DFT results

* C2 Ca2 Li3 N13 in C2/m: r2SCAN+rVV10 cell volume V (Z = 2) 494.4 Å³
* Cu4 Ni1 Zn4 in I4/mmm: r²SCAN volume of the conventional unit cell (18 atoms) 218.7 Å³, volume per atom 12.15 Å³
* Mg1 Pb1 Sn1 Te3 in P3m1: PBEsol volume of the unit cell (6 atoms) 181.2 Å³
* In1 Sc3 Se6 in C2/m: r2SCAN+rVV10 cell volume 2075 Å³, number of formula units Z 8, volume per atom 25.94 Å³
* As3 Sc1 Y2 in I4/mmm: r²SCAN cell volume V 280.8 Å³, number of atoms in the cell 12
* Mo1 Nb2 O8 in P1: r²SCAN unit cell volume 154.9 Å³, number of atoms in the cell 11
* O6 Pb1 Sr1 Ti2 in P4/mmm: MACE-MPA-0 (machine-learned potential) unit cell volume 124.0 Å³, number of formula units Z 1
* InAl3AsSb3 in Pmm2: PBEsol unit-cell volume 230.5 Å³, number of atoms in the cell 8
* Al1 Au1 Mg2 in P6$_3$/mmc: r²SCAN unit-cell volume (8 atoms) 148.4 Å³
* magnesium orthotitanate in Imma: MACE-MPA-0 (machine-learned potential) cell volume (56 atoms) 620.5 Å³
* Ge1 Nb1 Si1 Zr1 in Pmmm: PET-OMAD-S (machine-learned potential) conventional cell volume 136.2 Å³, number of atoms in the cell 8
* Al2 Se4 Sr1 in I422: r²SCAN unit-cell volume 378.4 Å³, number of formula units Z 2
* B3 Br1 Na3 O1 in I4/mmm: r2SCAN+rVV10 volume of the unit cell 481.3 Å³, number of atoms in the cell 32
* CuPt-ordered Ga2AsSb in R3m: MACE-MPA-0 (machine-learned potential) volume of the conventional unit cell (hexagonal axes, 12 atoms) 321.6 Å³
* Al2PAs in P-4m2: revPBE unit-cell volume 90.19 Å³, number of formula units Z 1
* Ba2 Cr1 F6 in Cmce: r2SCAN+U cell volume 565.6 Å³, number of atoms in the cell 36, volume per atom 15.71 Å³
* Mg1 N4 Ti2 W1 in P6$_3$/mmc: PBEsol cell volume V (Z = 2) 153.9 Å³, volume per atom 9.620 Å³
* Pb1 Sn1 Ta6 in Pm$\bar{3}$: r2SCAN+rVV10 volume of the unit cell 150.0 Å³, number of formula units Z 1
* Cs2 F2 O4 Os1 in Imm2: r2SCAN+rVV10 cell volume 359.3 Å³, number of formula units Z 2, volume per atom 19.96 Å³
* Hf1 Re2 in P6$_3$/mmc: PBEsol cell volume V (Z = 4) 202.3 Å³
* Cu1 Pt7 in Fm$\bar{3}$m: SG4 cell volume V (32 atoms) 465.8 Å³, volume per atom 14.56 Å³
* Hf2 O8 Si1 W1 in I$\bar{4}$m2: r²SCAN unit cell volume 280.7 Å³, number of formula units Z 2
* Ag2 Al3 Ba1 in P6/mmm: r²SCAN volume of the conventional unit cell 128.9 Å³, number of formula units Z 1, volume per atom 21.49 Å³
* Au1 Cd1 Cu1 Si1 Te4 in Pc: HSE06+D3 unit cell volume (16 atoms) 446.6 Å³, volume per atom 27.91 Å³